{"formula": "Ce2SbS5Br", "sg": "P2_1/c", "xc": "DFT (r2SCAN)", "absolute local spin moment on Ce including SOC [μB]": 0.99, "total spin mag. moment incl. SO coupling [μB per formula unit]": 1.98}
{"formula": "V2CS2", "sg": "R-3m", "case": "selenium-for-sulfur substitution, sublattice concentration 1/14", "xc": "rVV10", "energy of substitution [eV]": 0.50}
{"formula": "AlSCl", "sg": "P3m1", "case": "+1.5% uniaxial strain along [1-100]", "xc": "r2SCAN+D3(BJ)", "theoretical band gap [eV]": 4.14}
{"formula": "TlCsGeSeS2", "sg": "C2/m", "xc": "r2SCAN+rVV10", "occupied Ge 4s band centre relative to the VBM [eV]": -9.71, "electron occupation of the 4p subshell per germanium atom": 2.2, "electron occupation of the 4p subshell per selenium atom": 4.6, "occupied Se 4p band centre relative to the VBM [eV]": -1.48, "electron occupation of the 3p subshell per sulfur atom": 4.7, "occupied S 3p band centre relative to the VBM [eV]": -2.20}
{"formula": "Ta2Ca3O8", "sg": "C2/m", "xc": "PET-OMat-S+D3(BJ) (machine-learned potential)", "lowest zone-center optical phonon frequency (negative if imaginary) [cm⁻¹]": 41.73}
{"formula": "Ga2FeSe4", "sg": "P-42m", "xc": "r2SCAN and PBEsol+U", "remark": "signs depend on the cell's orientation", "e14 coefficient [C/m2]": 0.02, "e36 coefficient [C/m2]": -0.11}
{"formula": "MgO (100)/cubic ZnS (110)", "xc": "r2SCAN+rVV10 with HSE06 band edges", "valence band offset of the film with respect to the substrate [eV]": 0.13, "conduction band offset of the film with respect to the substrate [eV]": 3.42}
{"formula": "Li4Ge2F", "sg": "Cmmm", "xc": "DFT (r2SCAN)", "dNN(Li–F) [Å]": 1.94, "nearest-neighbour spacing d(Ge–Ge) [Å]": 2.53}
{"formula": "V3TaC2As2", "sg": "P3m1", "xc": "DFT (r2SCAN)", "interband part of Im ε(ω) at a photon energy of 0.5 eV": 38, "interband part of Im ε(ω) at a photon energy of 0.75 eV": 49, "interband part of Im ε(ω) at a photon energy of 1 eV": 47, "interband part of Im ε(ω) at a photon energy of 1.25 eV": 34, "interband part of Im ε(ω) at a photon energy of 1.5 eV": 29, "interband part of Im ε(ω) at a photon energy of 2 eV": 20}
{"formula": "trirutile-type MgBi2O6 (201)", "case": "O-terminated, with Bi, O, O and Mg beneath, from the bulk band edges", "xc": "hybrid DFT (HSE06)", "surface ionization potential (IP) [eV]": 7.41}
{"formula": "SnCu3", "sg": "Cmcm", "xc": "DFT (r2SCAN)", "magnetic moment per atom [Bohr magnetons per atom]": 0.00}
{"formula": "glassy Hf0.67Si0.27Zr0.06O2", "xc": "r2SCAN+rVV10", "remark": "a learned potential made the glass", "mean Born charge of Hf [e]": 4.78, "mean Born charge of O [e]": -2.23, "mean Born charge of Si [e]": 3.51, "mean Born charge of Zr [e]": 4.84}
{"formula": "Li8SbS6", "sg": "R-3", "xc": "DFT (r2SCAN)", "atomic volume [Å³/atom]": 16.9}
{"formula": "TlSr2N", "sg": "Cmcm", "xc": "r2SCAN+rVV10", "electron occupation of the 6s subshell per thallium atom": 1.6, "barycentre of the filled part of the Tl 6s band referenced to the Fermi energy [eV]": -6.19, "electron occupation of the 6p subshell per thallium atom": 2.2, "barycentre of the filled part of the Tl 6p band referenced to the Fermi energy [eV]": -1.37, "electron occupation of the 2p subshell per nitrogen atom": 4.8, "barycentre of the filled part of the N 2p band referenced to the Fermi energy [eV]": -0.98}
{"formula": "MoCaF5", "sg": "P2_1/c", "xc": "r2SCAN+U", "second-order elastic constant C44 [GPa]": 26.7, "second-order elastic constant C55 [GPa]": 19.4, "second-order elastic constant C66 [GPa]": 64.8, "second-order elastic constant C15 [GPa]": 5.4, "second-order elastic constant C25 [GPa]": 11.1, "second-order elastic constant C35 [GPa]": -11.5}
{"formula": "BeCN2", "sg": "I-4m2", "case": "ε_biax = +1.5% in the (001) plane", "xc": "DFT (r2SCAN)", "strain energy [meV/atom]": 2.153, "average in-plane stress (tensile positive) [GPa]": 2.768}